Computed values

Task: estimate the r2SCAN + spin-orbit coupling result for β-ZrSi (Cmcm, orthorhombic) (remark: The undoped crystal's own electrons and holes change the coefficient by 10 μV/K or more up to 10²¹ per cm³ at 300 K, up to 10²¹ at 600 K and up to 10²¹ at 900 K, and the second set's often at heavier doping and lower temperature too. Those values, of which some even have their sign reversed, hang on the overlap, and on giving electrons and holes the same relaxation time. HSE06 gives these bands no gap).
Answer: σ<sub>aa</sub>/τ at zero doping and T = 300 K 230 ×10¹⁸ per Ω m s, σ<sub>aa</sub>/τ at zero doping and T = 600 K 230 ×10¹⁸ per Ω m s, σ<sub>aa</sub>/τ at zero doping and T = 900 K 230 ×10¹⁸ per Ω m s, undoped electrical conductivity over relaxation time along the b axis at room temperature 260 ×10¹⁸ per Ω m s, undoped electrical conductivity over relaxation time along the b axis at 600 K 260 ×10¹⁸ per Ω m s and undoped electrical conductivity over relaxation time along the b axis at 900 K 260 ×10¹⁸ per Ω m s

Task: estimate the r2SCAN result for oxygen interstitial at the PtSi(110)/Si<sub>0.5</sub>Ge<sub>0.5</sub>(111) interface (areal density 0.63 × 10¹⁴ cm⁻²) (remark: another sort of site lies lower; the Fermi level reaches a band edge; an idealized interface; this method failed its lab check).
Answer: change in electron barrier height upon doping 0.00 eV